Formula; Space group; Method; Remark; Result
LiMg2Co5Ge2; R-3m; r2SCAN; -; conventional cell volume (hexagonal axes, Z = 3) 364.8 Å³
HfScN2; P4/mmm; PET-OMAD-S (machine-learned potential); -; "conventional cell volume (Z = 1) 44.72 Å³; volume per atom 11.18 Å³"
tausonite (SrTiO3); -; MACE-MPA-0 (machine-learned potential); -; "conventional cell volume 61.32 Å³; number of atoms in the cell 5"
Sc4AlN3; Pmmn; r2SCAN; -; "conventional cell volume 432.0 Å³; number of atoms in the cell 32"
LiTiVC14S4; P1; r2SCAN; -; "conventional cell volume 513.7 Å³; number of formula units Z 2"
Heusler Ru2NbGa; Fm-3m; r2SCAN; -; conventional cell volume (Z = 4) 233.4 Å³
ZrTi2Ni3As; Cmmm; r2SCAN; -; "conventional cell volume 408.8 Å³; number of formula units Z 4"
MgHg4Zn2S7; Imm2; PBEsol; -; conventional cell volume (Z = 2) 647.9 Å³
Mg5O4(OH)2; R-3m; r2SCAN+rVV10; -; "conventional cell volume (hexagonal axes, Z = 3) 336.6 Å³; volume per atom 8.630 Å³"
SrBiCuSe3; Cmcm; PBE; -; conventional cell volume (24 atoms) 618.5 Å³
RbBe2CN3; Cmcm; r2SCAN+rVV10; -; conventional cell volume (28 atoms) 398.7 Å³
Li11BiO8; P-1; r2SCAN; -; "conventional cell volume (Z = 1) 188.8 Å³; volume per atom 9.440 Å³"
LaHfCoAu; Amm2; PET-OMat-S (machine-learned potential); -; "conventional cell volume 169.5 Å³; number of atoms in the cell 8; volume per atom 21.19 Å³"
Pd6PtAu; C2/m; r2SCAN; -; "conventional cell volume (16 atoms) 244.8 Å³; volume per atom 15.30 Å³"
Mg2HfPb; P4/mmm; HSE06; -; "conventional cell volume 86.98 Å³; number of formula units Z 1; volume per atom 21.74 Å³"
VFe3Rh4; Pmma; r2SCAN; -; "conventional cell volume 215.4 Å³; number of atoms in the cell 16"
ZnPdGa2Te5; P63/mmc; r2SCAN+rVV10; -; "conventional cell volume 540.4 Å³; number of formula units Z 2"
NiW3; Fm-3m; MACE-MPA-0 (machine-learned potential); -; "conventional cell volume (16 atoms) 237.6 Å³; volume per atom 14.85 Å³"
CaMgPb; F-43m; r2SCAN; -; conventional cell volume (12 atoms) 372.0 Å³
NiTeSe; P3m1; PET-OMat-S (machine-learned potential); -; "conventional cell volume 61.25 Å³; number of formula units Z 1; volume per atom 20.42 Å³"
Bi3FeCr2O12; C2/c; r2SCAN+U; -; "conventional cell volume 963.4 Å³; number of formula units Z 4; volume per atom 13.38 Å³"
Pt2ZnIn2; Immm; r2SCAN; -; "conventional cell volume 182.6 Å³; number of formula units Z 2"
Ge9C; Cm; PBEsol; -; conventional cell volume (Z = 2) 404.4 Å³
SrSe2; C2/c; MACE-MPA-0 (machine-learned potential); doubtful; conventional cell volume (12 atoms) 353.9 Å³
Ti3WIr2; P4/mmm; PET-OMat-S (machine-learned potential); -; "conventional cell volume (6 atoms) 92.19 Å³; volume per atom 15.36 Å³"
Sn3GeO4; Cm; rVV10; -; "conventional cell volume 286.2 Å³; number of formula units Z 2"
MnS; P63/mmc; SevenNet-0 (machine-learned potential); not the ground state; "conventional cell volume 52.37 Å³; number of atoms in the cell 4; volume per atom 13.09 Å³"
RbPbI2Br; Pmmm; PBE+D3(BJ); -; "conventional cell volume 211.1 Å³; number of formula units Z 1"
S; C2/c; r2SCAN+D3(BJ); -; "conventional cell volume (40 atoms) 1012 Å³; volume per atom 25.31 Å³"
CsCdInF6; Imma; r2SCAN; -; "conventional cell volume 694.8 Å³; number of atoms in the cell 36; volume per atom 19.30 Å³"
SrCuZn2Ga; Imm2; PBEsol; -; "conventional cell volume (10 atoms) 189.3 Å³; volume per atom 18.93 Å³"
MgZrRhIn; F-43m; r2SCAN-L; -; "conventional cell volume 300.1 Å³; number of formula units Z 4"